Computed values

Q: What does r²SCAN+rVV10 give for Ca₃U₂Cl₁₂ (space group P-3) (remark: the magnetic order is undecided)?
A: The total magnetic moment is 6.00 μB per formula unit.

Q: What does vdW-DF-cx give for laitakarite (Bi₄Se₃)?
A: The total magnetic moment is 0.00 μB per formula unit.

Task: estimate the r2SCAN result for Rb7NaGe6Si2 (space group Pa-3).
Answer: total magnetic moment 0.00 μB per formula unit

Q: What does PBE give for Nb₂Co₃Ag (space group R-3m) (remark: another spin order may be lower)?
A: The total magnetic moment is 4.77 μB per formula unit.

Task: estimate the BEEF-vdW result for GdZn₂Ge₂ (space group I4/mmm) (remark: another spin order may be lower).
Answer: total magnetic moment 6.93 μB per formula unit

Task: estimate the r²SCAN+rVV10 result for double perovskite Cs₂AgGaBr₆.
Answer: total magnetic moment 0.00 μB per formula unit

Q: What does PBE give for SrPtSn (space group Pnma)?
A: The total magnetic moment is 0.00 μB per formula unit.

Q: What does r²SCAN0 give for H-type lanthanum pyrosilicate (space group P-1)?
A: The total magnetic moment is 0.00 μB per formula unit.